Calculated properties

r2SCAN shifted to the HSE06 gap run on Ag3GeP7 (P21/m) finished: calculated energy difference ΔE (absorption onset minus band gap) = 0.63 eV, lowest photon energy with direct absorption coefficient α_dir ≥ 10 μm⁻¹ = 1.86 eV, α at 589 nm (direct transitions only) = 17 per μm, ideal solar cell efficiency η (thickness L = 0.5 μm, direct absorption) = 16.6 %
DFT-r2SCAN run on SrW2O6 (C2/m), -1.5% biaxial strain parallel to (001) finished: lowest optical-branch frequency at the BZ center (negative for an imaginary mode) = 108.7 cm^-1
DFT-r2SCAN run on CoZn7 (Fm-3m) finished: Co 3d partial density of states at the Fermi level per eV per Co atom = 1.43, Zn 3d partial density of states at the Fermi level per eV per Zn atom = 0.007
r2SCAN+rVV10 run on ZnAu2F8 (C2/m) finished: average partial charge on zinc by Bader partitioning = 1.56 e, average partial charge on gold by Bader partitioning = 1.58 e, average partial charge on fluorine by Bader partitioning = -0.59 e
DFT-PBEsol run on Th5Pb3 (P63/mcm), germanium incorporated on the lead sublattice (Ge_Pb), site fraction 1/12 finished: N(E) within ~0.4 eV of EF = 0.956 states/eV per atom
r2SCAN+U+rVV10 shifted to the HSE06 gap run on K2VBr6 (C2/m) finished: n (λ = 589 nm, E at 5° to c) = 1.87, n(589 nm) nearly ⊥ bc = 2.59, refractive index nb at 589 nm = 2.59
DFT-r2SCAN run on Sr2RhPt3As4 (P-4m2) finished: colour parameter L* = 74, CIELAB a* = 2, color parameter b* = 13, C* (CIELAB color) = 13
DFT-r2SCAN run on MgHfIr4Zn2 (P4/mmm) finished: ρλ along the worst axis = 12.4 ×10⁻¹⁶ Ω m²
optB86b-vdW run on Sr2CN2H2 (P-3m1) finished: conduction-band effective mass = 0.84 m_0
DFT-r2SCAN run on CuIn3Sb2Te2 (P-4m2) finished: D_calc = 5.74 g/cm3, energy relative to the most stable decomposition products = 11 meV atom⁻¹, cohesion energy = 2.88 eV atom⁻¹
r2SCAN+rVV10 run on La4As2SeS (Imma) finished: elastic stiffness constant C44 = 28.4 GPa, elastic stiffness constant C55 = 28.3 GPa, elastic stiffness constant C66 = 78.8 GPa
SevenNet-0 (machine-learned potential) run on CsRb2RhO4 (I-4m2) (remark: without LO-TO splitting) finished: highest Γ-point phonon frequency = 631 cm^-1